DFT results

Calculations on BaCuMgTe₃ (barium copper magnesium telluride) (No. 63) with r2SCAN+rVV10 yield a plasma frequency of 2.07 eV, a rms Fermi velocity of 3.07 ×10⁵ m/s, a resistivity times mean free path of 36.7 ×10⁻¹⁶ Ω m², a lowest plasma frequency of 1.51 eV, a highest plasma frequency of 2.59 eV and a resistivity times mean free path along best axis of 23.2 ×10⁻¹⁶ Ω m².
Calculations on Pd14InTe (P4/mmm) with r2SCAN meta-GGA yield a plasma frequency of 3.32 eV, a rms Fermi velocity of 2.82 ×10⁵ m/s, a resistivity times mean free path of 14.4 ×10⁻¹⁶ Ω m², a lowest plasma frequency of 3.18 eV, a highest plasma frequency of 3.57 eV and a resistivity times mean free path along best axis of 12.5 ×10⁻¹⁶ Ω m².
With r2SCAN meta-GGA, we obtain for intermetallic NiRh₂Pt₅ (No. 69) a plasma frequency of 5.66 eV, a rms Fermi velocity of 4.10 ×10⁵ m/s, a resistivity times mean free path of 7.27 ×10⁻¹⁶ Ω m², a lowest plasma frequency of 5.39 eV, a highest plasma frequency of 5.91 eV and a resistivity times mean free path along best axis of 6.67 ×10⁻¹⁶ Ω m².
Calculations on La4RhAsTe2 (P2/m) with r2SCAN+rVV10 yield a plasma frequency of 1.97 eV, a rms Fermi velocity of 2.54 ×10⁵ m/s, a resistivity times mean free path of 35.0 ×10⁻¹⁶ Ω m², a lowest plasma frequency of 1.48 eV, a highest plasma frequency of 2.32 eV and a resistivity times mean free path along best axis of 25.0 ×10⁻¹⁶ Ω m².
With r2SCAN meta-GGA, we obtain for intermetallic Sr₄In₃Ga (No. 25) a plasma frequency of 3.36 eV, a rms Fermi velocity of 5.45 ×10⁵ m/s, a resistivity times mean free path of 25.9 ×10⁻¹⁶ Ω m², a lowest plasma frequency of 1.20 eV, a highest plasma frequency of 5.31 eV and a resistivity times mean free path along best axis of 11.4 ×10⁻¹⁶ Ω m².
Calculations on intermetallic UIrGa₅ (No. 123) with r2SCAN meta-GGA yield a plasma frequency of 1.48 eV, a rms Fermi velocity of 3.11 ×10⁵ m/s, a resistivity times mean free path of 76.4 ×10⁻¹⁶ Ω m², a lowest plasma frequency of 1.03 eV, a highest plasma frequency of 1.66 eV and a resistivity times mean free path along best axis of 63.9 ×10⁻¹⁶ Ω m².
With r2SCAN meta-GGA, we obtain for intermetallic Mg₃PtAl₃Sn₂ (No. 189) a plasma frequency of 4.40 eV, a rms Fermi velocity of 9.98 ×10⁵ m/s, a resistivity times mean free path of 26.5 ×10⁻¹⁶ Ω m², a lowest plasma frequency of 3.32 eV, a highest plasma frequency of 5.99 eV and a resistivity times mean free path along best axis of 15.0 ×10⁻¹⁶ Ω m².
With r2SCAN meta-GGA, we obtain for intermetallic V₄Rh₄Ir₅ (No. 87) a plasma frequency of 3.40 eV, a rms Fermi velocity of 2.73 ×10⁵ m/s, a resistivity times mean free path of 12.8 ×10⁻¹⁶ Ω m², a lowest plasma frequency of 3.14 eV, a highest plasma frequency of 3.86 eV and a resistivity times mean free path along best axis of 9.75 ×10⁻¹⁶ Ω m².